When substitutional Mn on the Zn site in monoclinic BaZn2(PO4)2 [P21/c, No. 14] (4e site, x = 0.43, y = 0.07, z = 0.71, in the growth limit that most favours the defect) is calculated with r²SCAN with HSE06 band edges, the formation energy at the VBM for charge state +2 is -3.11 eV and the formation energy at the VBM for charge state +1 is -2.29 eV.
When O vacancy in ZnO [P63mc] (site 2b at 1/3 2/3 0.29, in the growth that favours it most) is calculated with r²SCAN with HSE06 band edges (remark: further charges may be stable), the formation energy at the VBM for charge state +2 is -2.17 eV, the formation energy at the VBM for charge state +1 is -0.46 eV and the formation energy at the VBM for charge state 0 is 0.75 eV.
We ran r²SCAN with HSE06 band edges on substitutional Se on the As site in loellingite iron diarsenide (under the most favorable growth conditions for the defect) and found that its formation energy at the VBM for charge state +1 is -0.38 eV and its formation energy at the VBM for charge state 0 is 0.25 eV.
When substitutional P on the S site in trigonal CaCu2S2 [P-3m1, No. 164] (under the most favorable growth conditions for the defect) is calculated with r²SCAN with HSE06 band edges, the formation energy at the VBM for charge state 0 is 1.94 eV and the formation energy at the VBM for charge state -1 is 2.12 eV.
We ran r²SCAN+rVV10 with HSE06 band edges on a H interstitial defect in tetragonal bismuthyl chloride (under the most favorable growth conditions for the defect) and found that its formation energy at the VBM for charge state +1 is -1.00 eV and its formation energy at the VBM for charge state -1 is 5.58 eV.
We ran r²SCAN with HSE06 band edges on Mg on In's site in InAl7N8 [Cm] (in equilibrium with the phases into which the crystal would decompose) (remark: further charges may be stable) and found that its formation energy at the VBM for charge state 0 is 1.19 eV and its formation energy at the VBM for charge state -1 is 2.15 eV.
We ran r²SCAN with HSE06 band edges on a missing Ga atom in monoclinic gallium orthovanadate [C2/m, No. 12] (under the most favorable growth conditions for the defect) (remark: further charges may be stable) and found that its formation energy at the VBM for charge state +3 is 1.76 eV, its formation energy at the VBM for charge state +2 is 2.41 eV, its formation energy at the VBM for charge state +1 is 3.36 eV, its formation energy at the VBM for charge state 0 is 4.98 eV, its formation energy at the VBM for charge state -1 is 6.71 eV and its formation energy at the VBM for charge state -3 is 9.40 eV.
When substitutional Cl on the O site in orthorhombic ordered Mg0.5Zn0.5O [Pmc21, No. 26] (2a (0, 0.16, 0.62), allowed μi giving the lowest defect ΔHf) is calculated with r²SCAN with HSE06 band edges (remark: further charges may be stable), the formation energy at the VBM for charge state +1 is -1.94 eV and the formation energy at the VBM for charge state 0 is 1.83 eV.
We ran r²SCAN+rVV10 with HSE06 band edges on substitutional Al on the Zn site in orthorhombic ordered Cd0.2Zn0.8Te0.8Se0.2 [Imm2, No. 44] (4d (0, 0.4, 0.03), growth limit minimizing the defect's ΔHf) and found that its formation energy at the VBM for charge state +1 is -0.77 eV, its formation energy at the VBM for charge state 0 is 1.25 eV and its formation energy at the VBM for charge state -1 is 3.55 eV.
We ran r²SCAN with HSE06 band edges on substitutional F on the O site in monoclinic cadmium orthoarsenate [P21/c, No. 14] (4e site, x = 0.12, y = 0.56, z = 0.11, in the growth limit that most favours the defect) and found that its formation energy at the VBM for charge state +1 is -1.71 eV and its formation energy at the VBM for charge state -1 is 4.11 eV.
When Cl on O's site in CaTe2O5 [P21/c] (site 4e at 0.48 0.61 0.09, in the growth that favours it most) is calculated with r²SCAN with HSE06 band edges, the formation energy at the VBM for charge state +1 is -1.40 eV, the formation energy at the VBM for charge state 0 is 1.19 eV and the formation energy at the VBM for charge state -1 is 4.21 eV.
We ran r²SCAN with HSE06 band edges on a Li interstitial defect in orthorhombic calcium dihydride (under the most favorable growth conditions for the defect) and found that its formation energy at the VBM for charge state +1 is -1.56 eV and its formation energy at the VBM for charge state 0 is 2.41 eV.